rigid-ion Morse (force field) gives Ge3SiO8 (space group Immm) a unit cell volume of 219.5 Å³ and a number of atoms in the cell of 24.
HSE06 gives the lithium zinc scandium oxide LiZn2ScO4 (space group Aem2) a unit cell volume of 388.9 Å³ and a number of formula units Z of 4.
r2SCAN+rVV10 predicts that HgCsI2Br (space group Pmm2) has a unit cell volume (5 atoms) of 202.7 Å³ and a volume per atom of 40.53 Å³.
LDA gives SnPb3 (space group Cm) a unit cell volume of 288.9 Å³, a number of formula units Z of 2 and a volume per atom of 36.11 Å³.
r2SCAN gives MgPo (space group F-43m) a unit cell volume (8 atoms) of 295.0 Å³.
PET-OMat-S (machine-learned potential) predicts that intermetallic Mo4Re (space group C2/m) has a unit cell volume (10 atoms) of 156.3 Å³ and a volume per atom of 15.63 Å³.
r2SCAN+rVV10 gives C24H12B2N4S4 (space group P-1) a unit cell volume of 546.5 Å³ and a number of formula units Z of 1.
r2SCAN predicts that TaAlB (space group Cmcm) has a unit cell volume (Z = 4) of 149.3 Å³.